Computed values

CrRh₈ (I4/mmm) by PBEsol+DMFT => largest screened d-shell local moment in the paramagnetic phase 0.435 μ_B, largest equal-time local magnetic moment of any d shell 2.202 μ_B, mass enhancement m*/m 1.243
Ti₈Ge (I4/mmm) by PBEsol+DMFT => largest screened d-shell local moment in the paramagnetic phase 0.191 μ_B, largest equal-time local magnetic moment of any d shell 1.680 μ_B, mass enhancement m*/m 1.229
InVO4 (Cmcm) by PBEsol+DMFT => largest screened d-shell local moment in the paramagnetic phase 0.069 μ_B, largest equal-time local magnetic moment of any d shell 1.476 μ_B
TiRu₂Ni (I-4m2) by PBEsol+DMFT => largest screened d-shell local moment in the paramagnetic phase 0.151 μ_B, largest equal-time local magnetic moment of any d shell 1.582 μ_B, mass enhancement m*/m 1.234